[DFT (r2SCAN)] Ba₄PdO₆ (R3̄c, No. 167): Vzz(O) = 13.3 ×10²¹ V/m², O-site field-gradient asymmetry parameter = 0.15, magnitude of the O quadrupole coupling constant = 8.26 MHz, highest ν_NQR(O) = 2.47 MHz
[DFT (r2SCAN)] TlAuSe2 (Cmcm): ΔEf = -0.20 eV per atom
[DFT (r2SCAN)] ordered Cd₀.₂Zn₀.₈Se₀.₈S₀.₂ (Imm2, No. 44): energy offset between the first and second valence bands = 0.00 eV
[DFT (r2SCAN)] K₃LuV₂O₈ (P3̄m1, No. 164): B/G = 1.77, longitudinal sound velocity = 4.83 km/s, speed of sound (transverse waves) = 2.74 km/s, average elastic wave velocity vm = 3.05 km/s, θD = 360 K, glass limit of κ_lat = 0.91 W/m·K
[DFT-PBEsol] AgInSnTe4 (I-4): atomic volume = 33.1 Å³/atom
[the Boltzmann equation for a metal (on r2SCAN's electron-phonon coupling, with PBEsol's spin-orbit correction)] AuGa (Pnma, No. 62): conduction-electron mean free path at 300 K calculated with r2SCAN plus any correction for spin-orbit interaction = 9.1 nm, intrinsic (phonon-limited) resistivity ρe-ph at T = 300 K (r²SCAN plus SOC correction, if any) = 16.20 uOhm cm, ρ(300 K) for 8 nm × 8 nm wire (r2SCAN, SOC-corrected where applicable) = 20.3 uOhm cm, Drude transport lifetime τtr at T = 300 K = 8.08 fs, r2SCAN electrical resistivity anisotropy ratio (max/min, including any SOC correction) = 1.82, ρph(300 K) along the best-conducting direction (r2SCAN, SOC-corrected where applicable) = 12.50 uOhm cm
[r2SCAN with spin–orbit coupling] La3RuI3 (P21/m) (remark: The undoped crystal's own electrons and holes change the coefficient by 10 μV/K or more up to 10²⁰ per cm³ at 300 K, up to 10²⁰ at 600 K and up to 10²¹ at 900 K, and the second set's often at heavier doping and lower temperature too. Those values hang on the overlap, and on giving electrons and holes the same relaxation time. r2SCAN can close a real gap. HSE06 gives these bands a gap of 0.14 eV): ni at 300 K = 5.4e+19 cm⁻³, ni at 600 K = 1.7e+20 cm⁻³, ni at 900 K = 3.4e+20 cm⁻³
[r2SCAN+rVV10] BaAl₂Se₄ (I422, No. 97): Ba 5p orbital occupancy per atom = 6.0, Ba 5p-band center vs. VBM (occupied states) = -12.08 eV, Al 3p orbital occupancy per atom = 1.7, Se 4p orbital occupancy per atom = 4.8, Se 4p-band center vs. VBM (occupied states) = -1.57 eV